First-principles data

sodium manganese oxide (NaMn3O6) in Cmcm, #63, metal: Na, role: cathode, start: crystal
functional: DFT-r2SCAN
remark: the crystal is unstable
average voltage vs. Na down to 1.5 V: 2.17 V